LaPdSbO6 in P312, Pd on La's site
functional: r2SCAN with HSE06 band edges
Franck–Condon relaxation energy on electron trapping by the 0 charge state: 0.43 eV
average phonon energy ⟨ħω⟩ for electron trapping at a defect of charge 0: 51 meV
lower limit on the Huang–Rhys factor for electron capture by a center of charge 0: 8.4